DFT results

We ran DFT-r2SCAN on icosahedral boron arsenide (B<sub>6</sub>As) (temperature: 300 K) and found that its lattice thermal conductivity within one 100 nm grain (a) is 32 W/(m K), its lattice thermal conductivity within one 100 nm grain (b) is 32 W/(m K) and its lattice thermal conductivity within one 100 nm grain (c) is 29 W/(m K).

When K<sub>2</sub>Mn(SO<sub>4</sub>)<sub>2</sub>·2H<sub>2</sub>O in P-1 is calculated with r²SCAN+U, the mean spins with what they induce (Mn) is 5 μB.

When CoNiHgF<sub>6</sub> in P-31c is calculated with r²SCAN+U, the formation energy is -2.1 eV/atom.

When Pt in contact with BAs(001) is calculated with DFT-r2SCAN, the interface energy is -0.422 J/m².